Q: What does r²SCAN give for Ga3RhBa (space group Imma)?
A: The energy above hull is 30 meV/atom, the cohesive energy is 3.81 eV/atom, the states at Fermi level is 0.33 per eV per atom, the unenhanced Sommerfeld coefficient is 3.95 mJ/(mol K²) and the density is 6.75 g/cm³.